Compound, Space group, Functional, Result
In3Rh4Sc(116), "I4/mmm, #139", DFT (r2SCAN), γ_surf 1.6 J m⁻²
La5S4Sb, "I4/mmm, #139", r2SCAN+rVV10, imaginary dielectric function ε_2 (interband only) at 0.5 eV 29; imaginary dielectric function ε_2 (interband only) at 0.75 eV 8.1; imaginary dielectric function ε_2 (interband only) at 1 eV 4.3; imaginary dielectric function ε_2 (interband only) at 1.25 eV 2.8; imaginary dielectric function ε_2 (interband only) at 1.5 eV 2.5; imaginary dielectric function ε_2 (interband only) at 2 eV 2.9